First-principles data

Task: estimate the G0W0@r2SCAN, with spin-orbit coupling where it matters, at 300 K result for monoclinic Nb6SrO16 in #8.
Answer: electron DOS effective mass (G0W0) 1.55 m0

Q: What does G0W0@r2SCAN, with spin-orbit coupling where it matters, at 300 K give for BeSiN2 in P-4m2 (start: r²SCAN, carriers: electrons)?
A: The electron DOS effective mass (G0W0) is 0.56 m0.